DFT results

Task: estimate the DFT (r2SCAN) result for ScInAl2N4 (C2/m) (at 6 GPa) (remark: without LO-TO splitting).
Answer: highest Γ-point phonon frequency 697 cm^-1

Task: estimate the DFT (r2SCAN) result for TaRh6Ir (P4/mmm).
Answer: dNN(Rh–Rh) 2.69 Å, shortest Rh–Ir bond length 2.71 Å and shortest Ta–Rh bond length 2.72 Å

Q: What does DFT (r2SCAN) give for HfZrON2 (I4mm)?
A: The calculated SOC-corrected minimum direct gap is 2.46 eV.

Task: estimate the hybrid DFT (HSE06) result for substitutional copper on the cobalt site (Cu_Co) in Hf2MnCo3 (R-3m) (substitution level 1/12) (remark: doubtful: it includes the strain energy of another functional's geometry).
Answer: energy of substitution 0.46 eV

Q: What does DFT (r2SCAN) give for CuAu5 (C2/m)?
A: The formation enthalpy is 0.00 eV atom⁻¹.

Q: What does DFT (r2SCAN) give for YSc2Au6 (C2/m)?
A: The total DOS at the Fermi energy calculated with SOC is 0.43 per eV per atom.

Q: What does DFT (r2SCAN) give for Zr8Ni3Ag (P4/mmm)?
A: The average net Bader charge per Zr atom is 0.73 e, the average net Bader charge per Ni atom is -1.42 e and the average net Bader charge per Ag atom is -1.14 e.

Q: What does DFT (r2SCAN) give for CsPaN2 (R-3m)?
A: The electron occupation of the 5p subshell per cesium atom is 5.9, the centre of gravity of the occupied Cs 5p states with respect to the top of the valence band is -9.41 eV, the electron occupation of the 6d subshell per protactinium atom is 2.0, the centre of gravity of the occupied Pa 6d states with respect to the top of the valence band is -2.22 eV, the electron occupation of the 5f subshell per protactinium atom is 1.6 and the centre of gravity of the occupied Pa 5f states with respect to the top of the valence band is -0.99 eV.

Task: estimate the DFT (r2SCAN) result for NiPtAu2 (P4mm).
Answer: worst-axis ρ0λ 23.2 ×10⁻¹⁶ Ω m²

Task: estimate the WC result for ordered Ga1.5Al0.5O3 (R-3) (remark: doubtful: it includes the strain energy of another functional's geometry).
Answer: formation enthalpy -2.16 eV atom⁻¹

Q: What does DFT (r2SCAN) give for Ca3Co2Sn7 (Cmmm)?
A: The Co spin moment magnitude (with SOC) is 0.68 μ_B.

Task: estimate the r2SCAN+rVV10 result for YAg5Te4 (C2/c).
Answer: mass density 7.36 g/cc, decomposition energy ΔEd (compound minus competing phases) 38 meV atom⁻¹ and cohesive energy (E_coh) 3.45 eV atom⁻¹

Q: What does DFT (r2SCAN) give for potassium ethanedioate (Pbam)?
A: The stiffness coefficient c44 is 5.2 GPa, the stiffness coefficient c55 is 1.8 GPa and the stiffness coefficient c66 is 26.9 GPa.

Q: What does r2SCAN shifted to the HSE06 gap give for CaAg2RuF8 (P2/m)?
A: The zero-frequency electronic refractive index is 1.83, the ε∞ is 3.36, the refractive index at 589 nm is 2.48, the long-wavelength refractive-index anisotropy is 0.318, the Δn at 589 nm is 1.351 and the E_onset (direct absorption, α = 1/μm) is 2.13 eV.

Task: estimate the hybrid DFT (HSE06) result for Ca2Li8As3P (Pm) (remark: doubtful: it includes the strain energy of another functional's geometry).
Answer: mixing enthalpy with respect to R-3m CaLi4P2 and R-3m CaLi4As2 1.986 meV atom⁻¹

Task: estimate the DFT (r2SCAN) result for MgGaRhO4 (Imma) (remark: without LO-TO splitting).
Answer: highest Γ-point phonon frequency 703 cm^-1

Q: What does HSE06+SOC give for Ca3GaAs3 (Pnma)?
A: The σa/τ (undoped, 600 K) is 0.00027 ×10¹⁸ per Ω m s, the σa/τ (undoped, 900 K) is 0.011 ×10¹⁸ per Ω m s, the intrinsic σ/τ along b at 600 K is 0.0010 ×10¹⁸ per Ω m s, the intrinsic σ/τ along b at 900 K is 0.043 ×10¹⁸ per Ω m s, the conductivity-to-relaxation-time ratio (undoped, c direction, 600 K) is 0.00018 ×10¹⁸ per Ω m s and the conductivity-to-relaxation-time ratio (undoped, c direction, 900 K) is 0.0065 ×10¹⁸ per Ω m s.

Task: estimate the r2SCAN+rVV10 result for CsCuScCl5 (C2/c).
Answer: energy separation between the two highest valence bands 0.00 eV

Q: What does r2SCAN with hybrid band edges give for amorphous Dy0.9Zr0.1O1.55 on GaN (remark: a learned potential made the glass; 4f levels left out)?
A: The ΔEv (barrier for holes from the semiconductor into the insulator) is 1.068 eV.

Experimentally, Fe3(PO4)2 (P21/c) has a refractive index of 1.73 (sarcopside, at 589 nm, greatest principal value, natural mineral).
Task: estimate the r2SCAN+U shifted to the HSE06 gap result for sarcopside Fe3(PO4)2 (P21/c).
Answer: zero-frequency electronic refractive index 1.74, ε∞ 3.02, refractive index at 589 nm 1.76, long-wavelength refractive-index anisotropy 0.034, Δn at 589 nm 0.035 and Abbe number Vd 48

Task: estimate the r2SCAN+U result for CaNi2O4 (P2/c).
Answer: magnetic moment per atom 0.14 Bohr magnetons per atom

Task: estimate the DFT (r2SCAN) result for Li3Tl(NO3)4 (R32).
Answer: CBM effective mass 8.50 m_0

Q: What does DFT (r2SCAN) give for AgGa5Se4S4 (P-42m)?
A: The hole effective mass mh* in the (001) plane is 0.63 m_0 and the effective hole mass along the crystallographic c axis is 44 m_0.

Q: What does DFT (r2SCAN) give for ordered V3Ga0.5Al0.5 (Pm-3)?
A: The interband ε2 at 0.5 eV is 77, the interband ε2 at 0.75 eV is 51, the interband ε2 at 1 eV is 40, the interband ε2 at 1.25 eV is 35, the interband ε2 at 1.5 eV is 29 and the interband ε2 at 2 eV is 28.

Q: What does r2SCAN+D3(BJ)+SOC give for Ga substituting for Sn (site 2 of 2) in TiPd12Sn3 (P4/mmm) (1 in 6) (remark: doubtful: it includes the strain energy of another functional's geometry)?
A: The energy of substitution is 0.08 eV.

Q: What does r2SCAN+D4 give for GeSi4As (R-3m)?
A: The exfoliation energy is 92.2 meV/Å² and the exfoliation energy excluding the vdW contribution is 78.6 meV/Å².

Task: estimate the SevenNet-l3i5 (machine-learned potential) result for BaSr3O3 (Ima2).
Answer: bulk elastic modulus 43 GPa

Q: What does r2SCAN+D3(BJ) give for Li2PbF6 (P-31m) (remark: doubtful: it includes the strain energy of another functional's geometry)?
A: The formation enthalpy is -2.69 eV atom⁻¹.

Task: estimate the r2SCAN+SOC result for ZnCoO3 (P-1).
Answer: μ_orb of Co (spins ∥ [0.73 1 −0.98]) -0.005 μ_B and μ_orb of Co (spins ∥ [1 −0.45 0.26]) 0.041 μ_B

Q: What does r2SCAN+rVV10 give for a neutral Se vacancy (site 5 of 8) in Nb2WMoSe8 (P1) (24-atom cell, from the pure elements)?
A: The energy of formation is 2.80 eV.

Q: What does r2SCAN+rVV10 give for cubic lead(111)/cubic hafnium oxide (111)?
A: The minimum atom–atom distance between film and substrate is 3.00 Å and the interface dipole Δ is 0.227 eV.

Task: estimate the DFT (r2SCAN) result for CuGeAs2 (I-42d).
Answer: worst-axis ρ0λ 17.3 ×10⁻¹⁶ Ω m²